* C3H9Br2ISe [#15]: DFT-PBEsol (remark: doubtful) hole mass (harmonic mean over directions) 3.791 m_e